{"compound": "BiSb₇Te₁₂", "space_group": "C2/m, no. 12", "system": "bismuth self-interstitial (Biᵢ)", "method": "DFT-HSE06", "remark": "further charges may be stable", "transition level above valence band (+3/+2) [eV]": 0.48, "transition level below conduction band (+3/+2) [eV]": 0.00, "transition level above valence band (+2/+1) [eV]": 0.48, "transition level below conduction band (+2/+1) [eV]": 0.00, "transition level above valence band (+1/0) [eV]": 0.48, "transition level below conduction band (+1/0) [eV]": 0.00}
{"compound": "Mg₃HgS₄", "space_group": "Pmn2₁, no. 31", "method": "DFT-r2SCAN", "rms displacement at 298 K (S, a) [Å]": 0.111, "rms displacement at 298 K (S, b) [Å]": 0.113, "rms displacement at 298 K (S, c) [Å]": 0.116}
{"compound": "CsBaSi₂NH₆F₂₂", "space_group": "P1, no. 1", "method": "DFT-HSE06", "calculated least direct gap [eV]": 6.91}
{"compound": "BaAgNbS₄", "space_group": "P2₁/m, no. 11", "method": "r2SCAN+rVV10", "electron density of states mass [m_e]": 4.2, "effective density of conduction states at 300 K [per cm³]": 2.2e+20, "distance to the next conduction band [eV]": 0.00, "hole mass [m_e]": 1.6, "hole density of states mass [m_e]": 2.5, "effective density of valence states at 300 K [per cm³]": 9.7e+19}
{"compound": "KLiInCl₃", "space_group": "P2₁/m, no. 11", "method": "r2SCAN+rVV10", "band centre from the valence band top (filled shells, Cl 3p) [eV]": -2.54}
{"compound": "LaRuIn2", "space_group": "Cmcm", "method": "DFT-r2SCAN", "quadrupole coupling size (Ru) [MHz]": 168, "highest NQR line (Ru) [MHz]": 50.0, "field gradient Vzz (In) [×10²¹ V/m²]": 5.09, "field gradient's asymmetry (In)": 0.39, "quadrupole coupling size (In) [MHz]": 95.0, "highest NQR line (In) [MHz]": 15.6}
{"compound": "SbI₂Cl", "space_group": "P1, no. 1", "method": "DFT-HSE06", "calculated band gap [eV]": 2.95}
{"compound": "NiPd₃Ge₄", "space_group": "Pm, no. 6", "method": "DFT-r2SCAN", "plasma frequency [eV]": 4.93, "rms Fermi velocity [×10⁵ m/s]": 7.31, "resistivity times mean free path [×10⁻¹⁶ Ω m²]": 15.4, "lowest plasma frequency [eV]": 4.41, "highest plasma frequency [eV]": 5.19, "resistivity times mean free path along best axis [×10⁻¹⁶ Ω m²]": 13.2}
{"compound": "Sr₄Pd₅P₅", "space_group": "Cmcm, no. 63", "method": "DFT-r2SCAN", "mean interband ε2 from 800 to 2500 nm": 18}
{"compound": "monoclinic ZrO₂", "system": "tantalum–yttrium complex (Ta_Zr–Y_Zr)", "method": "DFT-r2SCAN", "transition level above valence band (0/-1) [eV]": 4.04}
{"compound": "Mg8B5N10I", "space_group": "Imma", "system": "at 300 K", "method": "DFT-r2SCAN", "frequency below which heat is carried in 100 nm grains (50%) [cm-1]": 114, "frequency below which heat is carried in 100 nm grains (90%) [cm-1]": 290}
{"compound": "V₂CuSb₃", "space_group": "P-4m2, no. 115", "method": "DFT-r2SCAN", "absorption of a small sphere in water (400 to 700 nm) [μm²/μm³]": 8.3, "absorption of a small sphere in water (700 to 1350 nm) [μm²/μm³]": 3.4}
{"compound": "Co₈In", "space_group": "I4/mmm, no. 139", "method": "DFT-r2SCAN", "absorption of a small sphere in water (400 to 700 nm) [μm²/μm³]": 16, "absorption of a small sphere in water (700 to 1350 nm) [μm²/μm³]": 3.9}
{"compound": "Ba₂CuS₂Br₂", "space_group": "I4/mmm, no. 139", "method": "r2SCAN+rVV10", "calculated band gap [eV]": 0.00}
{"compound": "monoclinic LaSc₃(BO₃)₄", "space_group": "C2/c, no. 15", "method": "DFT-r2SCAN", "hole Frohlich coupling": 5.64, "mean longitudinal polar phonon [meV]": 61}
{"compound": "Mg₂ZnS₂Se", "space_group": "Cmc2₁, no. 36", "system": "(110) face, 18.0 Å film", "method": "SCAN+rVV10", "surface ionization energy [eV]": 6.65}